Formula & Space group & System & Functional & Peak thermoelectric power factor per relaxation time at room temperature [×10¹⁰ W/(m K² s)] & Peak thermoelectric power factor per relaxation time at 600 K [×10¹⁰ W/(m K² s)] & Peak thermoelectric power factor per relaxation time at 900 K [×10¹⁰ W/(m K² s)] \\
\hline
LiB13C2 & Imma, no. 74 & holes & HSE06 + SOC & 13 & 39 & 65 \\